First-principles data

Task: estimate the r²SCAN+rVV10 result for the 119Sn nuclear gamma resonance (NGR) spectrum of Sn$_3$SeS$_2$ in Immm.
Answer: mean isomer shift against CaSnO3 or SnO2 3.76 mm/s

Task: estimate the r²SCAN result for the 119Sn nuclear gamma resonance (NGR) spectrum of Ca$_2$ScPd$_4$Sn$_3$ in P$\bar{4}$m2.
Answer: mean isomer shift against CaSnO3 or SnO2 1.71 mm/s

Task: estimate the r²SCAN result for the 119Sn nuclear gamma resonance (NGR) spectrum of Ti$_{12}$MoSn$_3$ in Pmmm.
Answer: mean isomer shift against CaSnO3 or SnO2 1.53 mm/s

Q: What does r²SCAN give for the 119Sn nuclear gamma resonance (NGR) spectrum of Ca$_3$Cu$_4$Sn$_7$ in C2/m?
A: The mean isomer shift against CaSnO3 or SnO2 is 2.16 mm/s.